Y3PtAu2In3 (space group P-62m, #189) / DFT (r2SCAN) / imaginary part of the interband dielectric function at 0.5 eV: 19 / imaginary part of the interband dielectric function at 0.75 eV: 17 / imaginary part of the interband dielectric function at 1 eV: 31 / imaginary part of the interband dielectric function at 1.25 eV: 24 / imaginary part of the interband dielectric function at 1.5 eV: 21 / imaginary part of the interband dielectric function at 2 eV: 20
Fe2RuGa (space group P4/mmm, #123) / DFT (r2SCAN) / imaginary part of the interband dielectric function at 0.5 eV: 57 / imaginary part of the interband dielectric function at 0.75 eV: 43 / imaginary part of the interband dielectric function at 1 eV: 37 / imaginary part of the interband dielectric function at 1.25 eV: 34 / imaginary part of the interband dielectric function at 1.5 eV: 32 / imaginary part of the interband dielectric function at 2 eV: 26
SrPt2SnSb (space group P2_1/m, #11) / DFT (r2SCAN) / imaginary part of the interband dielectric function at 3 eV: 6.3 / imaginary part of the interband dielectric function at 5 eV: 6.7
SrPt2Zn2 (space group I4/mmm) / DFT (r2SCAN) / imaginary part of the interband dielectric function at 3 eV: 7.2 / imaginary part of the interband dielectric function at 5 eV: 5.2